(001)-oriented Bi5Se8 surface [#216], 6.0 Å film; r²SCAN+D4+SOC; calculated band-gap energy: 0.0 eV
BiSb2Te3 [#164]; r²SCAN+rVV10; calculated band-gap energy: 0.0 eV
Co2AgK3Br8 [#164]; HSE06 hybrid DFT; calculated band-gap energy: 3.5 eV
Pt3Nb2S4Se6 [#156], on the lattice of V2Pt3S4Se6; HSE06+D3(BJ); calculated band-gap energy: 0.0 eV